Calculated properties

When C4H14F5InN2 (Ibam, no. 72) is calculated with r²SCAN+rVV10, the shear modulus is 13.2 GPa, the elastic modulus is 35.0 GPa, the Poisson ratio is 0.32, the mass per unit volume is 2.31 g/cc, the K is 28.8 GPa and the universal anisotropy factor AU is 1.7.
We ran r2SCAN on strontium zincate (Pnma, no. 62) and found that its shear modulus is 54.6 GPa, its elastic modulus is 139 GPa, its Poisson ratio is 0.28, its mass per unit volume is 5.59 g/cc, its K is 103 GPa and its universal anisotropy factor AU is 0.61.
When Mg3PdSc4 (P4/mmm, no. 123) is calculated with r2SCAN, the shear modulus is 28.0 GPa, the elastic modulus is 72.6 GPa, the Poisson ratio is 0.30, the mass per unit volume is 3.42 g/cc, the K is 57.9 GPa and the universal anisotropy factor AU is 3.0.
When ScRh4Zn8 (I4/mmm) is calculated with r2SCAN, the shear modulus is 57.9 GPa, the elastic modulus is 151 GPa, the Poisson ratio is 0.31, the mass per unit volume is 8.31 g/cc, the K is 130 GPa and the universal anisotropy factor AU is 1.4.
When BiMg2O6Sc (R3, no. 146) is calculated with r2SCAN, the shear modulus is 85.6 GPa, the elastic modulus is 216 GPa, the Poisson ratio is 0.26, the mass per unit volume is 5.74 g/cc, the K is 152 GPa and the universal anisotropy factor AU is 0.03.
When Cu2NiZr3 (Cmmm, no. 65) is calculated with r2SCAN, the shear modulus is 33.9 GPa, the elastic modulus is 93.6 GPa, the Poisson ratio is 0.38, the mass per unit volume is 7.49 g/cc and the K is 128 GPa.
When Cu3Ni2Pt3 (Immm, no. 71) is calculated with r2SCAN, the shear modulus is 68.4 GPa, the elastic modulus is 185 GPa, the Poisson ratio is 0.35, the mass per unit volume is 14.5 g/cc, the K is 208 GPa and the universal anisotropy factor AU is 0.65.
When AuCuPt2 (C2/m, no. 12) is calculated with r2SCAN, the shear modulus is 57.2 GPa, the elastic modulus is 158 GPa, the Poisson ratio is 0.38, the mass per unit volume is 18 g/cc, the K is 213 GPa and the universal anisotropy factor AU is 1.8.
We ran r²SCAN+rVV10 on S3Sn2Tl2 (C2/c, no. 15) and found that its shear modulus is 11.0 GPa, its elastic modulus is 28.8 GPa, its Poisson ratio is 0.30, its mass per unit volume is 6.44 g/cc, its K is 23.7 GPa and its universal anisotropy factor AU is 2.4. In experiments on S3Sn2Tl2 (monoclinic), the density is 6.54 g/cm³.
When CsAlF4 (P-62m) is calculated with r2SCAN, the shear modulus is 24.3 GPa, the elastic modulus is 60.4 GPa, the Poisson ratio is 0.24, the mass per unit volume is 4.07 g/cc, the K is 36.3 GPa and the universal anisotropy factor AU is 0.85.
When NaAsF6 (Fm-3m) is calculated with r2SCAN, the shear modulus is 10.6 GPa, the elastic modulus is 28.0 GPa, the Poisson ratio is 0.32, the mass per unit volume is 2.74 g/cc, the K is 25.8 GPa and the universal anisotropy factor AU is 6.5.
We ran r²SCAN+rVV10 on zinc-blende ZnPo and found that its shear modulus is 19.8 GPa, its elastic modulus is 51.7 GPa, its Poisson ratio is 0.31, its mass per unit volume is 7.33 g/cc, its K is 44.6 GPa and its universal anisotropy factor AU is 0.76. As measured, ZnPo (F-43m) has a density of 7.2 g/cm³ (sphalerite).
We ran r²SCAN+rVV10 on niobium(IV) oxide (P2_1/c, no. 14) and found that its shear modulus is 87 GPa and its elastic modulus is 233 GPa. In the lab, NbO2 (tetragonal, I41/a) shows a shear modulus of 97.19 GPa (296 K, Hill average from single-crystal constants, ultrasonic pulse).
When AsAuTe4 (C2/m, no. 12) is calculated with r²SCAN+rVV10, the shear modulus is 21.9 GPa, the elastic modulus is 59.1 GPa, the Poisson ratio is 0.35, the mass per unit volume is 8.16 g/cc and the K is 65.2 GPa.
We ran r2SCAN on Au2CrPd5 (I4/mmm, no. 139) and found that its shear modulus is 51.9 GPa, its elastic modulus is 141 GPa, its Poisson ratio is 0.36, its mass per unit volume is 13.1 g/cc, its K is 170 GPa and its universal anisotropy factor AU is 1.1.
When MoRu5Zr6 (Cmmm, no. 65) is calculated with r2SCAN, the shear modulus is 84.3 GPa, the elastic modulus is 220 GPa, the Poisson ratio is 0.30, the mass per unit volume is 9.10 g/cc, the K is 186 GPa and the universal anisotropy factor AU is 0.59.